[DFT-PBE] trigonal Th2OsTe2 in P-3m1: unit cell volume = 172.0 Å³, number of formula units Z = 1, volume per atom = 34.41 Å³
[r2SCAN+rVV10] tetragonal Ba2LaNbO6 in I4/m: volume of the unit cell (20 atoms) = 320.1 Å³
[DFT-r2SCAN] monoclinic Ba2SrPbTe2S2 in P2/m: unit-cell volume (8 atoms) = 283.2 Å³
[r2SCAN-L] tetragonal Au2AgZn in P4/mmm: volume of the conventional unit cell = 67.88 Å³, number of atoms in the cell = 4
[DFT-r2SCAN] Sr2ThAg2S5 in C2/m: volume of the unit cell (Z = 2) = 487.8 Å³
[GFN1-xTB (tight binding)] trigonal SnSi5C3Ge3 in P3m1: cell volume = 206.3 Å³, number of atoms in the cell = 12
[DFT-r2SCAN] rhombohedral Hg7Se4Te3 in R3m: unit cell volume (hexagonal axes, 42 atoms) = 1075 Å³, volume per atom = 25.59 Å³
[WC] tetragonal YHfAu4 in P4/mmm: unit cell volume = 113.9 Å³, number of atoms in the cell = 6, volume per atom = 18.98 Å³